1. Rb2(OH)Br (space group P21/m): r2SCAN+rVV10 per-axis rms displacement of Rb atoms from equilibrium at 0 K 0.055 Å, per-axis rms displacement of O atoms from equilibrium at 0 K 0.079 Å, per-axis rms displacement of H atoms from equilibrium at 0 K 0.161 Å, per-axis rms displacement of Br atoms from equilibrium at 0 K 0.057 Å
2. monoclinic Cs<sub>2</sub>BiSbO<sub>4</sub> (space group C2): r²SCAN low-frequency dielectric constant 11
3. cubic W<sub>6</sub>PtAg (space group Pm-3): HSE12s+SOC N(E) within ~0.2 eV of E<sub>F</sub> 0.765 states/eV per atom
4. hexagonal La<sub>2</sub>B<sub>3</sub>Cl (space group P-6m2): r²SCAN ω<sub>p</sub> 1.65 eV, root-mean-square Fermi velocity 2.04 ×10⁵ m/s, ρ<sub>0λ</sub> product 42.6 ×10⁻¹⁶ Ω m², ω<sub>p</sub>,min 1.63 eV, maximum plasma energy ħω_p 1.68 eV, ρ × λ (best axis) 33.7 ×10⁻¹⁶ Ω m²
5. orthorhombic Mg<sub>3</sub>MoN<sub>4</sub> (space group Pmn2<sub>1</sub>), neutral nitrogen vacancy (V<sub>N</sub>), Wyckoff 2a, (x, y, z) = (0, 0.83, 0.14), N-rich chemical potentials: r²SCAN formation energy before geometry optimization 3.89 eV, total moment difference (final − initial) 1 Bohr magnetons
6. P-6m2 NbN(10-10) on P21/c Ag2SiS3(001): r2SCAN+rVV10 with HSE06 band edges (remark: this method failed a lab check: a barrier's change between two metals on one substrate) Schottky barrier Φ<sub>n</sub> 1.94 eV, Schottky barrier Φ<sub>p</sub> 0.56 eV
7. orthorhombic Dy<sub>2</sub>Se<sub>2</sub>S (space group Pnma), (101) facet: r2SCAN+rVV10 (remark: 4f levels left out) surface ionization potential (IP) 6.2 eV
8. diamond cubic Si (space group Fd-3m), nickel–nitrogen complex (Ni<sub>i</sub>–N<sub>Si</sub>): r²SCAN (remark: the host may rearrange around N_Si–Ni_i(-1)) binding energy for (N<sub>Si</sub>-Ni<sub>i</sub>)<sup>1-</sup> from N<sub>Si</sub><sup>1-</sup> + Ni<sub>i</sub><sup>0</sup> (positive if bound) 0.95 eV
9. ZrTa2N (space group P4/nmm): PBEsol + spin-orbit coupling Tc with μ* = 0.10 1.7 K, Tc with μ* = 0.16 0.49 K
10. hexagonal UFeGa (space group P-62m): r²SCAN ΔE<sub>f</sub> -0.1 eV per atom
11. rock-salt BaS (space group Fm-3m): time-dependent LDA energy of the dominant peak in the electron energy-loss spectrum from time-dependent DFT 24.1 eV
12. orthorhombic La<sub>2</sub>Pd (space group Pnma): r²SCAN mean Bader basin volume V<sub>Bader</sub> of La 26.9 Å^3, mean Bader basin volume V<sub>Bader</sub> of Pd 33.9 Å^3